First-principles data

Tl$_{2}$CuAgS$_{2}$ (space group P$\bar{4}$m2, #115) by rVV10 → volume of the unit cell 138.1 Å³, number of atoms in the cell 6, volume per atom 23.01 Å³
Ga8NAs7 (space group R3) by PET-OMat-S (machine-learned potential) → unit cell volume (hexagonal axes) 975.9 Å³, number of formula units Z 3
LaPd2In (space group P63/mmc) by DFT (r2SCAN) → unit-cell volume (Z = 2) 176.8 Å³
BiZn$_{3}$O$_{3}$F$_{5}$ (space group P2/m, #10) by r²SCAN+rVV10 → conventional cell volume 285.1 Å³, number of atoms in the cell 24, volume per atom 11.88 Å³
NaKSeO$_{4}$ (space group I$\bar{4}$, #82) by DFT (r2SCAN) → volume of the conventional unit cell (14 atoms) 285.0 Å³
PrMnRhSi$_{2}$ (space group I$\bar{4}$m2, #119) by DFT (r2SCAN) → unit-cell volume 173.9 Å³, number of formula units Z 2
Ga$_{3}$P$_{2}$As (space group P3m1, #156) by DFT (PBEsol) → cell volume V (Z = 1) 125.6 Å³
SrCaAu$_{2}$Ga$_{2}$ (space group P$\bar{3}$m1, #164) by PET-OMAD-S (machine-learned potential) → unit-cell volume 135.1 Å³, number of formula units Z 1
orthorhombic copper germanate by rVV10 (remark: not the ground state) → unit-cell volume (Z = 2) 123.4 Å³
ilmenite cadmium titanate (space group R$\bar{3}$, #148) by SevenNet-l3i5 (machine-learned potential) → unit-cell volume (hexagonal axes, 30 atoms) 368.2 Å³, volume per atom 12.27 Å³
Sr$_{2}$ZrTiO$_{6}$ (space group I4/m, #87) by DFT (PBE) → unit cell volume 263.2 Å³, number of formula units Z 2
BiB3S6 (space group P63/m) by DFT (r2SCAN) → volume of the unit cell (20 atoms) 489.0 Å³, volume per atom 24.45 Å³
KGaGeSe$_{2}$S$_{2}$ (space group C2, #5) by HISS → unit cell volume 388.0 Å³, number of atoms in the cell 14, volume per atom 27.72 Å³
Au$_{2}$ZnSiS$_{4}$ (space group I$\bar{4}$, #82) by hybrid DFT (HSE06) → unit-cell volume (Z = 2) 329.3 Å³
MgSnSTe (space group Amm2, #38) by DFT (PBEsol) → unit cell volume 207.6 Å³, number of formula units Z 2
brannerite-type zinc metavanadate (space group C2/m, #12) by r²SCANh → cell volume V 201.4 Å³, number of atoms in the cell 18
Pd$_{5}$Ga$_{3}$ (space group Pbam, #55) by DFT (PBEsol) → unit cell volume 228.8 Å³, number of formula units Z 2
sodium chloride (NaCl) by revPBE → cell volume 197.6 Å³, number of formula units Z 4, volume per atom 24.70 Å³
niobium pentachloride (NbCl$_{5}$) (space group P6$_{3}$/mmc, #194) by rev-vdW-DF2 (remark: doubtful: two programs disagree under rev-vdW-DF2) → unit cell volume 377.4 Å³, number of formula units Z 2
6H-SiC (space group P63mc) by PET-OMat-S+D3(BJ) (machine-learned potential) → unit cell volume 123.2 Å³, number of formula units Z 6
MnFe$_{4}$Ni$_{15}$ (space group P4/mmm, #123) by DFT (r2SCAN) → conventional cell volume 218.2 Å³, number of atoms in the cell 20
ZrSn$_{2}$O$_{6}$ (space group P$\bar{3}$1m, #162) by DFT (r2SCAN) → unit cell volume (Z = 1) 110.0 Å³
BaSr3S4 (space group P4/mmm) by DFT (PBEsol) → cell volume 224.4 Å³, number of formula units Z 1
La2SSe2 (space group P-6m2) by PBE+D4 → unit cell volume (5 atoms) 172.1 Å³
Hg3Zn2S2Te3 (space group Imm2) by PET-MAD-S 1.6 (machine-learned potential) → conventional cell volume 570.0 Å³, number of formula units Z 2, volume per atom 28.50 Å³
TiVNbN$_{3}$ (space group P3m1, #156) by DFT (PBEsol) → unit cell volume (Z = 1) 56.66 Å³
Mg$_{3}$HgTe$_{4}$ (space group P$\bar{4}$3m, #215) by DFT (r2SCAN) → unit cell volume 273.4 Å³, number of formula units Z 1, volume per atom 34.18 Å³
La$_{5}$Ni$_{2}$Sn (space group I4/mcm, #140) by DFT (r2SCAN) → cell volume V (Z = 4) 909.4 Å³
Ti3VNiZn (space group Imm2) by DFT (PBEsol) → unit cell volume 344.0 Å³, number of formula units Z 4
La$_{8}$Bi$_{2}$Sb$_{3}$AsTe$_{2}$ (space group P$\bar{1}$, #2) by PET-OMat-S (machine-learned potential) → volume of the conventional unit cell (Z = 1) 553.9 Å³, volume per atom 34.62 Å³
Tl$_{3}$SnF$_{5}$ (space group Cmcm, #63) by DFT (r2SCAN) → unit cell volume (36 atoms) 785.2 Å³, volume per atom 21.81 Å³
Hf$_{2}$MoSi$_{2}$ (space group P4/mbm, #127) by DFT (r2SCAN) → unit cell volume (10 atoms) 165.9 Å³